{"formula": "TcCl3 (technetium trichloride)", "sg": "R-3m, #166", "xc": "r²SCAN+rVV10 shifted to the HSE06 gap", "calculated absorption onset relative to the band gap [eV]": 0.02, "absorption threshold for vertical transitions at α = 10 μm⁻¹ [eV]": 1.80}
{"formula": "WMoSe2S2", "sg": "P-6m2, #187", "xc": "r²SCAN+rVV10 shifted to the HSE06 gap", "calculated absorption onset relative to the band gap [eV]": 0.92, "absorption threshold for vertical transitions at α = 10 μm⁻¹ [eV]": 2.15, "direct contribution to the absorption coefficient at 589 nm [per μm]": 7.8, "ideal solar cell efficiency η (thickness L = 0.5 μm, direct absorption) [%]": 11.7}
{"formula": "SrGeSe3", "sg": "P21/c", "xc": "r²SCAN+rVV10 shifted to the HSE06 gap", "calculated absorption onset relative to the band gap [eV]": 0.30, "ideal solar cell efficiency η (thickness L = 0.5 μm, direct absorption) [%]": 23.2}
{"formula": "Sr3CaRhO6", "sg": "R-3c", "xc": "r²SCAN shifted to the HSE06 gap", "calculated absorption onset relative to the band gap [eV]": 0.04, "absorption threshold for vertical transitions at α = 10 μm⁻¹ [eV]": 1.64, "ideal solar cell efficiency η (thickness L = 0.5 μm, direct absorption) [%]": 21.6}
{"formula": "Sr6Co4O13", "sg": "C2/m, #12", "xc": "r²SCAN+U shifted to the HSE06 gap", "calculated absorption onset relative to the band gap [eV]": 0.23, "absorption threshold for vertical transitions at α = 10 μm⁻¹ [eV]": 2.41, "direct contribution to the absorption coefficient at 589 nm [per μm]": 0.31, "ideal solar cell efficiency η (thickness L = 0.5 μm, direct absorption) [%]": 17.6}
{"formula": "K2PbTe3O12", "sg": "R-3m, #166", "xc": "r²SCAN shifted to the HSE06 gap", "calculated absorption onset relative to the band gap [eV]": 0.86, "absorption threshold for vertical transitions at α = 10 μm⁻¹ [eV]": 3.93, "direct contribution to the absorption coefficient at 589 nm [per μm]": 0.00, "ideal solar cell efficiency η (thickness L = 0.5 μm, direct absorption) [%]": 2.6}
{"formula": "usovite-type Ba2CaMnFe2F14", "xc": "r²SCAN+U shifted to the HSE06 gap", "calculated absorption onset relative to the band gap [eV]": 0.01, "absorption threshold for vertical transitions at α = 10 μm⁻¹ [eV]": 2.75, "direct contribution to the absorption coefficient at 589 nm [per μm]": 0.00, "ideal solar cell efficiency η (thickness L = 0.5 μm, direct absorption) [%]": 4.5}
{"formula": "Gd2GeAt2", "sg": "R-3m, #166", "xc": "r²SCAN+rVV10 shifted to the HSE06 gap", "calculated absorption onset relative to the band gap [eV]": 0.29, "absorption threshold for vertical transitions at α = 10 μm⁻¹ [eV]": 0.90, "direct contribution to the absorption coefficient at 589 nm [per μm]": 23, "ideal solar cell efficiency η (thickness L = 0.5 μm, direct absorption) [%]": 13.3}
{"formula": "Mn3CrO8", "sg": "R-3m, #166", "xc": "r²SCAN+U+rVV10 shifted to the HSE06 gap", "calculated absorption onset relative to the band gap [eV]": 0.23, "absorption threshold for vertical transitions at α = 10 μm⁻¹ [eV]": 2.42, "direct contribution to the absorption coefficient at 589 nm [per μm]": 0.00, "ideal solar cell efficiency η (thickness L = 0.5 μm, direct absorption) [%]": 14.0}
{"formula": "Ra2ZrSe4", "sg": "I4/mmm", "xc": "r²SCAN+rVV10 shifted to the HSE06 gap", "calculated absorption onset relative to the band gap [eV]": 0.16, "absorption threshold for vertical transitions at α = 10 μm⁻¹ [eV]": 2.26, "direct contribution to the absorption coefficient at 589 nm [per μm]": 6.1, "ideal solar cell efficiency η (thickness L = 0.5 μm, direct absorption) [%]": 24.6}
{"formula": "YRhH6", "sg": "R-3m, #166", "xc": "r²SCAN shifted to the HSE06 gap", "calculated absorption onset relative to the band gap [eV]": 1.06, "absorption threshold for vertical transitions at α = 10 μm⁻¹ [eV]": 3.13, "direct contribution to the absorption coefficient at 589 nm [per μm]": 0.00, "ideal solar cell efficiency η (thickness L = 0.5 μm, direct absorption) [%]": 2.9}
{"formula": "MgSb", "sg": "Pbca, #61", "xc": "r²SCAN+rVV10 shifted to the HSE06 gap", "calculated absorption onset relative to the band gap [eV]": 0.45, "absorption threshold for vertical transitions at α = 10 μm⁻¹ [eV]": 1.68, "direct contribution to the absorption coefficient at 589 nm [per μm]": 29, "ideal solar cell efficiency η (thickness L = 0.5 μm, direct absorption) [%]": 17.1}